{"formula": "tetragonal AlInP₂(001) [zincblende (100)] grown on orthorhombic GeSe(001)", "xc": "r2SCAN+rVV10 with HSE06 band edges", "valence band step from GeSe to AlInP₂ [eV]": -0.43, "conduction band step from GeSe to AlInP₂ [eV]": 0.43}